DFT results

Within DFT-LDA, cubic Ga4P3N (P-43m) is found to have a unit cell volume of 138.5 Å³ and a number of atoms in the cell of 8.
NbBr4 (Cc) was studied in r²SCAN+D4, where its unit cell volume equals 1155 Å³ and its number of atoms in the cell equals 40.
Within r2SCAN meta-GGA, cubic zinc phosphide (Ia-3) is found to have a cell volume V (80 atoms) of 1460 Å³ and a volume per atom of 18.25 Å³.
Within r²SCAN+rVV10, triclinic Na6Mg(SO4)4 (P1) is found to have a cell volume V (27 atoms) of 329.7 Å³ and a volume per atom of 12.21 Å³.
B19 MoIr (Pmma) was studied in r2SCAN meta-GGA, where its conventional cell volume equals 58.92 Å³, its number of atoms in the cell equals 4 and its volume per atom equals 14.73 Å³.
Within r²SCAN+U, cubic Ba2CrRuO6 (Fm-3m) is found to have a unit-cell volume (40 atoms) of 504.4 Å³ and a volume per atom of 12.61 Å³.
Within DFT (PBEsol), Mg2Hg3ZnS6 (P3m1) is found to have a volume of the unit cell of 281.2 Å³, a number of atoms in the cell of 12 and a volume per atom of 23.43 Å³.
Within DFT (PBE), monoclinic LaY5Nb2O14 (C2/m) is found to have a unit cell volume of 596.8 Å³ and a number of atoms in the cell of 44.
Within r²SCAN+U, monoclinic Ni3Sb2O8 (Cm) is found to have a volume of the unit cell of 326.8 Å³ and a number of formula units Z of 2.
orthorhombic Rb2Ge2Cl3I3 (Pmmm) was studied in rev-vdW-DF2, where its cell volume V equals 358.9 Å³ and its number of formula units Z equals 1.
LiLaTe2 (R-3m) was studied in r2SCAN meta-GGA, where its unit cell volume (hexagonal axes, Z = 3) equals 385.3 Å³.
Within DFT-LDA, rhombohedral GaBNSb (R3m) is found to have a unit cell volume (hexagonal axes, 12 atoms) of 176.0 Å³ and a volume per atom of 14.67 Å³.
Within r2SCAN meta-GGA, tetragonal magnesium nickel hydride (P-42m) is found to have a conventional cell volume (Z = 1) of 63.84 Å³ and a volume per atom of 9.120 Å³.
Within r2SCAN meta-GGA, Ti2Zn (Cmcm) is found to have a unit cell volume (Z = 4) of 193.0 Å³.
orthorhombic Sc6Ru3Pt2 (Immm) was studied in PET-OMat-S (machine-learned potential), where its cell volume (Z = 2) equals 401.9 Å³.
Within r2SCAN meta-GGA, Y8C2BiPb3 (Amm2) is found to have a unit cell volume of 744.6 Å³, a number of formula units Z of 2 and a volume per atom of 26.59 Å³.
Within DFT (PBEsol), orthorhombic TiMoGe2 (Imm2) is found to have a unit-cell volume of 120.4 Å³, a number of formula units Z of 2 and a volume per atom of 15.05 Å³.
Within MACE-MPA-0 (machine-learned potential), hexagonal FeCo5 (P-62m) is found to have a cell volume V of 66.90 Å³ and a number of formula units Z of 1.
monoclinic Cd2TeO5 (C2/c) was studied in r2SCAN meta-GGA, where its cell volume equals 411.8 Å³ and its number of atoms in the cell equals 32.
Within r2SCAN meta-GGA, tetragonal TiRu2 (I4/mmm) is found to have a cell volume V of 85.62 Å³, a number of formula units Z of 2 and a volume per atom of 14.27 Å³.
Within r²SCAN+U, AgMn2F6 (R3) is found to have a conventional cell volume (hexagonal axes, 54 atoms) of 731.7 Å³.
Within r2SCAN meta-GGA, rhombohedral BaCaMgTe3 (R3m) is found to have a cell volume V (hexagonal axes) of 670.0 Å³ and a number of atoms in the cell of 18.
Within DFT (PBE), AlNbO4 (Cmmm) is found to have a cell volume (12 atoms) of 127.4 Å³.
monoclinic HfTiSe2Te2 (Cm) was studied in r²SCAN+D3(BJ), where its unit cell volume equals 318.3 Å³, its number of formula units Z equals 2 and its volume per atom equals 26.53 Å³.
hexagonal SnSSe (P6_3mc) was studied in PET-OMat-S+D3(BJ) (machine-learned potential), where its volume of the unit cell (Z = 2) equals 145.1 Å³ and its volume per atom equals 24.19 Å³.
monoclinic Li3Mn2NiO6 (C2/m) was studied in PBE+U, where its volume of the conventional unit cell equals 218.6 Å³ and its number of atoms in the cell equals 24.
Within r2SCAN meta-GGA, hexagonal BaHgO2 (P6_322) is found to have a conventional cell volume (Z = 6) of 508.1 Å³ and a volume per atom of 21.17 Å³.
orthorhombic Rb2CdPb (Cmcm) was studied in HSE06 hybrid DFT, where its unit cell volume equals 705.1 Å³, its number of atoms in the cell equals 16 and its volume per atom equals 44.07 Å³.
Within PBE0-1/3, monoclinic SrZrAs2O8 (C2/m) is found to have a cell volume (Z = 2) of 362.3 Å³ and a volume per atom of 15.10 Å³.
cubic MgCuAuGa (F-43m) was studied in r2SCAN meta-GGA, where its cell volume equals 246.4 Å³, its number of atoms in the cell equals 16 and its volume per atom equals 15.40 Å³.
ScV2Ge (P4mm) was studied in r2SCAN meta-GGA, where its unit-cell volume equals 65.68 Å³, its number of atoms in the cell equals 4 and its volume per atom equals 16.42 Å³.
Within DFT (PBEsol), Mg2ZrTiO6 (R3) is found to have a volume of the conventional unit cell (hexagonal axes) of 647.2 Å³, a number of atoms in the cell of 60 and a volume per atom of 10.79 Å³.